1. ZrSiSe(001)/Bi12SiO20(100) Schottky contact: r2SCAN+rVV10 with HSE06 band edges (remark: this method failed a lab check: a barrier's change between two metals on one substrate) Schottky barrier Φp 2.36 eV
2. cubic SrTiO3 (space group Pm-3m): r2SCAN+D3(BJ) computed widest band gap in the vicinity of the Fermi level 2.281 eV, computed HOMO-LUMO gap 2.281 eV [experiment: band gap 3.2 eV (298 K)]
3. ordered Cs0.75Rb0.25Br (space group I4/mmm, #139), neutral oxygen interstitial (O_i), 32-atom host supercell, chemical potentials taken from the elemental phases: r2SCAN defect formation enthalpy ΔHf 1.2 eV
4. Al12GaMg16 (space group Cm, #8): r2SCAN E_f 0.0 eV/atom